Calculated properties

Crystal; Space group; Theory; Result
Sn2SeTe; P4/mmm; PBEsol; "conventional cell volume 115.4 Å³; number of formula units Z 1"
YPt2Ge2; I4/mmm; r2SCAN+rVV10; unit-cell volume (Z = 2) 183.3 Å³
Al3Cu8; C2/m, no. 12; PET-OMat-S (machine-learned potential); "unit cell volume 273.6 Å³; number of atoms in the cell 22"
MoV2N3; P-62m, no. 189; r2SCAN; "unit cell volume 54.06 Å³; number of atoms in the cell 6"
PbFe2S4; I4/m; PBEsol; "conventional cell volume 270.2 Å³; number of formula units Z 2"
Mo2WTaN4; Pmm2, no. 25; r2SCAN; volume of the conventional unit cell (16 atoms) 164.5 Å³
BaSr3Ca2O6; C2/m; r2SCAN+D3(BJ); "unit-cell volume (Z = 2) 397.5 Å³; volume per atom 16.56 Å³"
dicalcium plumbide; Fm-3m, no. 225; optB86b-vdW; volume of the conventional unit cell (12 atoms) 432.5 Å³
Ti5SiC6; P31m; r2SCAN; unit cell volume (12 atoms) 140.5 Å³
SnCdLi5Sb; R3m, no. 160; r2SCAN+rVV10; cell volume (hexagonal axes, 24 atoms) 441.6 Å³
Bi2Si2O7; Fd-3m, no. 227; TM; "unit-cell volume 969.2 Å³; number of formula units Z 8"
PbYLi; F-43m, no. 216; r2SCAN; "unit cell volume 291.2 Å³; number of formula units Z 4; volume per atom 24.27 Å³"